First-principles data

r²SCAN predicts that InMo3Se3 in P63/m, No. 176 has a shortest Mo–Se bond length of 2.62 Å and a shortest In–Se bond length of 3.43 Å.
r²SCAN gives W4Ir5Ga in P4/mmm a shortest Ir–Ga bond length of 2.65 Å and a shortest W–Ir bond length of 2.72 Å.
r²SCAN gives LiMo2O5(AsO4) in Pmmn a shortest As–O bond length of 1.67 Å, a shortest Mo–O bond length of 1.70 Å and a shortest Li–O bond length of 2.00 Å.
r2SCAN+U predicts that NaCu3F7 in C2/c, No. 15 has a shortest Cu–F bond length of 1.86 Å and a shortest Na–F bond length of 2.35 Å.